DFT results

BaAu₂F₈ (barium gold fluoride) in I-4
functional: r2SCAN shifted to the HSE06 gap
refractive index at long wavelengths: 1.65
electronic permittivity: 2.71
refractive index at 589 nm: 1.67
birefringence at long wavelengths: 0.124
birefringence at 589 nm: 0.134
Abbe number: 43